First-principles data

[r²SCAN+rVV10] CdSbI in P21/m: volume per atom = 38 Å3/atom
[DFT-r2SCAN] monoclinic Nb4FeRu5 in No. 12: elastic stiffness C44 = 101 GPa, elastic stiffness C55 = 84.7 GPa, elastic stiffness C66 = 102 GPa, elastic stiffness C15 = 17.4 GPa, elastic stiffness C25 = 7.2 GPa, elastic stiffness C35 = -33.3 GPa
[r²SCAN+U] tetragonal Ba2ScMoO6 in No. 139: modulus of rigidity = 88 GPa, Young's modulus E = 222 GPa
[r²SCAN+rVV10] orthorhombic In3AsSe2S in No. 31: elastic stiffness C44 = 19.3 GPa, elastic stiffness C55 = 22.7 GPa, elastic stiffness C66 = 5.1 GPa
[r²SCAN+rVV10] rock-salt LaP in No. 225: ratio of bulk to shear moduli (K/G) = 1.61, P-wave velocity VP = 5.30 km/s, transverse sound velocity = 3.09 km/s, average elastic wave velocity vm = 3.43 km/s, θD = 338 K, κ_min = 0.70 W/(m·K)
[DFT-r2SCAN] trigonal Sb2Au2Sn in No. 156: volume per atom = 25 Å3/atom
[DFT-r2SCAN] tetragonal Zn8Si in No. 139: 3d-projected electron count per Zn site in the occupied bands = 10, occupied Zn 3d band center relative to the Fermi level = -7.98 eV, 3p-projected electron count per Si site in the occupied bands = 3.9, occupied Si 3p band center relative to the Fermi level = -4.23 eV
[DFT-r2SCAN] ScZr2Ni in Cmcm: unscreened Drude plasma energy = 2.82 eV, smallest principal value of unscreened ħω_p = 2.50 eV, lowest plasmon energy = 15.49 eV, plasmonic FOM (−Re ε/Im ε) at 633 nm = 0.13, solar absorptance at zero transmittance = 39 %, luminous transmittance of a 10 nm thick film = 19 %
[DFT-HSE06] monoclinic C12H8Cl2FeN4 in No. 14, (001) facet, terminated by half a plane of H over half a plane of H, C, CH, C, Cl, N, H, N, C, C, FeC2, C, C, N, H, N, Cl, C, CH, C, 2 H, 2 H and C, from the bulk band edges: E_vac − E_VBM = 5.1 eV
[DFT-HSE06] trigonal Ba3In3Ge2TaO14 in No. 150: ΔEf = -2.3 eV per atom
[r²SCAN+rVV10] melt-quenched amorphous S56Ge44 (remark: a learned potential made the glass): mass per unit volume = 3.31 g/cm^3
[r²SCAN+rVV10] SrPdCl6 in R-3m: modulus of rigidity = 8.2 GPa, Young's modulus E = 22.1 GPa, Poisson's ratio (μ) = 0.34, theoretical density = 3.42 g/cm^3, bulk modulus B = 15.5 GPa, universal anisotropy index (5G_V/GR + KV/KR − 6) = 35
[r²SCAN with spin–orbit coupling] rhombohedral Nb2Be17 in No. 166 (remark: The undoped crystal's own electrons and holes change the coefficient by 10 μV/K or more up to 10²¹ per cm³ at 300 K, up to 10²¹ at 600 K and up to 10²¹ at 900 K, and the second set's often at heavier doping and lower temperature too. Those values hang on the overlap, and on giving electrons and holes the same relaxation time): intrinsic conductivity normalised by the relaxation time τ at 300 K = 390 ×10¹⁸ per Ω m s, intrinsic conductivity normalised by the relaxation time τ at 600 K = 380 ×10¹⁸ per Ω m s, intrinsic conductivity normalised by the relaxation time τ at 900 K = 370 ×10¹⁸ per Ω m s
[SCAN] cubic Ba2IrNiO6 in No. 225: max. atomic spin moment ms = 1.741 μB
[DFT-r2SCAN] monoclinic Mg2NbNi3Sb3 in No. 9: ΔEf = -0.5 eV per atom
[r²SCAN+rVV10] tetragonal La2BiN in No. 129, (100) facet, terminated by La2BiN over La2BiN: E_surf = 1.0 J m⁻²
[r²SCAN+U+rVV10] CsRb2TiCl6 in Pmmn: magnetic moment at the Ti site = 0.83 μB
[HSE06+D3] rhombohedral SiNH6F in No. 160, pressure: 1 GPa: energy at which optical absorption first reaches 10 per micrometre = 8.079 eV, reflectance at 589 nm = 4.122 %, refractive index at a wavelength of 589 nm = 1.510, extinction coefficient at 589 nm = 0.000, refractive index at a wavelength of 193 nm = 1.689, extinction coefficient at 193 nm = 0.000
[DFT-HSE06] monoclinic RbGaH2AsO4F3 in No. 15: calculated band gap = 6.6 eV
[DFT-r2SCAN] monoclinic LiInMo2O8 in No. 15: hole Fröhlich coupling constant = 3.95, hole polaron binding energy = 273 meV, average LO phonon energy = 66 meV
[DFT-r2SCAN] rhombohedral Mg3CdSTe3 in No. 160, in the unit cell of Mg3ZnSTe3: average nearest-neighbor distance = 2.576 angstrom, avg. NN distance at the Cd site (4 neighbors) = 2.729 angstrom
[r²SCAN+rVV10] orthorhombic Na3CuTe2 in No. 62, (013) facet: E_surf = 0.4 J m⁻²
[r²SCAN+rVV10] K2VAs2 in Ibam (remark: without LO-TO splitting): highest-frequency Γ mode without LO–TO splitting = 354 cm^-1
[BEEF-vdW] orthorhombic Sc2HfN in No. 71: N(E) within ~0.2 eV of EF = 0.835 states/eV per atom, mean Fermi velocity ⟨vF⟩ = 2.698 10⁵ m/s